Tl in place of Ge or Si at the interface of Si0.75Ge0.25 on Si(110), 1.19×10¹⁴ per cm² by r2SCAN (remark: the alloy is an ordered stand-in) => E_seg (from bulk Si) -0.09 eV, E_seg (relative to bulk Si₀.₇₅Ge₀.₂₅) 0.02 eV, site energy inside Si₀.₇₅Ge₀.₂₅ with respect to that inside Si -0.11 eV
In in place of Si at the interface of C54-TiSi2(111) on Si(001), 1.12×10¹⁴ per cm² by r2SCAN (remark: a nearly equal site gives another shift; an idealized interface; this method failed its lab check) => E_seg (from bulk Si) -1.17 eV, ΔE_seg from C54-TiSi₂ -1.57 eV, ΔE_part (C54-TiSi₂ − Si) 0.40 eV, ΔΦBn (doped − undoped) 0.11 eV
Si_Ga substitutional defect at the interface between Au(001) and GaAs(001), 0.78×10¹⁴ per cm² by r2SCAN (remark: the reference site may not be converged; an idealized interface; this method failed its lab check on Si and Ge) => E_seg (relative to bulk GaAs) -0.87 eV
Ti₅Si₃(0001) contact on Si₀.₅Ge₀.₅(111) with Se at the Ge or Si site of the interface, 0.63×10¹⁴ per cm² by r2SCAN (remark: another sort of site lies lower; the contact is strongly strained; an idealized interface; this method failed its lab check) => E_seg (relative to bulk Si₀.₅Ge₀.₅) -2.66 eV, E_seg (relative to bulk Ti₅Si₃) -0.74 eV
W substituting for Ni at the NiSi₂(110)/Si(110) interface, 1.59×10¹⁴ per cm² by r2SCAN (remark: another sort of site lies lower; a nearly equal site gives another shift; an idealized interface; this method failed its lab check) => E_seg (relative to bulk NiSi₂) 0.24 eV, ΔΦBn (doped − undoped) 0.00 eV
interfacial antimony impurity on germanium lattice sites, Y₃Ge₅(0001) on Ge(111), 1.2×10¹⁴ per cm² by HSE06 (remark: an idealized interface; the same calculation in r2SCAN failed its lab check) => E_seg (from bulk Ge) -0.92 eV, E_seg (relative to bulk Y₃Ge₅) 0.04 eV, site energy inside Y₃Ge₅ with respect to that inside Ge -0.96 eV
interfacial N-site C in the In₀.₂₅Ga₀.₇₅N/GaN(0001) heterostructure, 2.85×10¹⁴ per cm² by r2SCAN => E_seg (relative to bulk GaN) -0.20 eV, E_seg (relative to bulk In₀.₂₅Ga₀.₇₅N) 0.00 eV, partitioning energy (bulk In₀.₂₅Ga₀.₇₅N minus bulk GaN) -0.21 eV